Computed values

Calculations on NaYSeTe (R3m) with GGA-PBEsol yield an atomic volume of 27.7 Å³ per atom.